First-principles data

| Crystal | Symmetry | Theory | Remark | Result |
|---|---|---|---|---|
| cubic CuIn2Se4(2 1 0) surface | Fd-3m | r2SCAN+rVV10 | - | surface energy 0.5 J/m2 |
| rhombohedral AuInGe2O6 | R3 | GGA-PBEsol | doubtful | phonon-limited resistivity at 300 K 58 μΩ cm |
| orthorhombic TiTcO4 | Pnc2 | HSE | - | calculated band gap 2.4 eV |
| rhombohedral ordered Hg0.5Cd0.5Cl | R-3m | r2SCAN+rVV10 | - | energy of formation -1.0 eV/atom |